crystal; symmetry; theory; E_form [eV per atom]
monoclinic Cd3SSe2; Cc, #9; PBEsol; -0.59